Calculated properties

When GePbCSn (P3m1) is calculated with GGA-PBEsol, the conventional cell volume (Z = 1) is 88.15 Å³.
When TiMo3 (Immm) is calculated with HSE, the cell volume V (Z = 2) is 123.4 Å³ and the volume per atom is 15.42 Å³.
We ran SevenNet-0 (machine-learned potential) on InGaNAs (P3m1) and found that its unit-cell volume is 79.83 Å³, its number of atoms in the cell is 4 and its volume per atom is 19.96 Å³.
We ran r²SCAN on YPO2S (P3m1) and found that its unit cell volume (Z = 1) is 80.54 Å³ and its volume per atom is 16.11 Å³.
When Hf6Al2N (Fm-3m) is calculated with r²SCAN, the unit cell volume is 667.4 Å³ and the number of formula units Z is 4.
We ran r²SCAN on Ga2Al3O8 (C2/m) and found that its unit cell volume (26 atoms) is 253.3 Å³.
We ran GGA-PBE on Ba3Ni4Ge12Si4 (I4/mmm) and found that its cell volume is 903.9 Å³ and its number of formula units Z is 2.
We ran LDA on VRhCoPd (Pmmm) and found that its cell volume V (Z = 1) is 49.44 Å³.
When Li5Cu2Al2 (P-3m1) is calculated with r²SCAN, the cell volume (Z = 1) is 127.9 Å³.
When Rb5AgP2 (Immm) is calculated with r²SCAN, the unit cell volume is 622.9 Å³ and the number of atoms in the cell is 16.
When AgSbTe (C2/m) is calculated with HSE, the cell volume (12 atoms) is 358.3 Å³.
When ordered PbS0.5Te0.5 (R-3m) is calculated with r²SCAN, the volume of the unit cell (hexagonal axes, 24 atoms) is 732.3 Å³.
When SnGeSi2O8 (Cmmm) is calculated with PET-OMAD-S (machine-learned potential), the conventional cell volume is 222.5 Å³, the number of formula units Z is 2 and the volume per atom is 9.270 Å³.
We ran r²SCAN on Li2PdH2 (I4/mmm) and found that its volume of the conventional unit cell is 97.90 Å³ and its number of atoms in the cell is 10.
We ran r²SCAN+U on KNiF4 (Cmcm) and found that its unit cell volume is 337.4 Å³ and its number of atoms in the cell is 24.
We ran GGA-PBEsol on RhPt5 (Cmmm) and found that its cell volume V (Z = 2) is 177.4 Å³.